r²SCAN gives TiRaSi2O7 in P-1, #2 an avg. Bader charge (Ra) of 1.73 e, an avg. Bader charge (Ti) of 2.26 e, an avg. Bader charge (Si) of 3.34 e and an avg. Bader charge (O) of -1.53 e.

r²SCAN gives CsAcO2 in R-3m an avg. Bader charge (Cs) of 0.79 e, an avg. Bader charge (Ac) of 2.18 e and an avg. Bader charge (O) of -1.48 e.

r²SCAN predicts that ZnPd2Ca3 in Pnma, #62 has an avg. Bader charge (Ca) of 1.32 e, an avg. Bader charge (Pd) of -1.78 e and an avg. Bader charge (Zn) of -0.40 e.

r²SCAN predicts that Zr2PdAl3 in P63/mmc has an avg. Bader charge (Zr) of 1.12 e, an avg. Bader charge (Pd) of -2.75 e and an avg. Bader charge (Al) of 0.17 e.

r²SCAN predicts that ZrSc3 in P63/mmc, #194 has an avg. Bader charge (Sc) of 0.81 e and an avg. Bader charge (Zr) of -2.43 e.

r²SCAN predicts that Be2PtNb2 in P4/mbm, #127 has an avg. Bader charge (Nb) of 0.93 e and an avg. Bader charge (Pt) of -3.11 e.

r²SCAN+rVV10 gives C15 Bi2K an avg. Bader charge (K) of 0.76 e and an avg. Bader charge (Bi) of -0.38 e.

r²SCAN predicts that FeMoV2 in P4/mmm, #123 has an avg. Bader charge (V) of 0.72 e, an avg. Bader charge (Mo) of -0.68 e and an avg. Bader charge (Fe) of -0.75 e.

r²SCAN predicts that Pt2Nb5Ta4 in C2/m, #12 has an avg. Bader charge (Ta) of 0.33 e, an avg. Bader charge (Nb) of 0.41 e and an avg. Bader charge (Pt) of -1.68 e.

r²SCAN predicts that Al5Rh6Mn in Cmmm, #65 has an avg. Bader charge (Mn) of 0.85 e, an avg. Bader charge (Rh) of -1.85 e and an avg. Bader charge (Al) of 2.05 e.

r²SCAN predicts that Mo3NdCs3O12 in Pnma, #62 has an avg. Bader charge (Cs) of 0.90 e, an avg. Bader charge (Nd) of 2.34 e, an avg. Bader charge (Mo) of 2.69 e and an avg. Bader charge (O) of -1.09 e.

r²SCAN predicts that ErLiGe in P-62m, #189 has an avg. Bader charge (Li) of 0.84 e, an avg. Bader charge (Er) of 1.50 e and an avg. Bader charge (Ge) of -2.34 e.